DFT (r2SCAN) gives YScV$_2$O$_8$ (space group I$\bar{4}$, no. 82) a theoretical band gap of 2.86 eV.

r2SCAN+rVV10 predicts that PrNdCl$_3$ (space group C2/m, no. 12) has a formation energy of -2.23 eV/atom.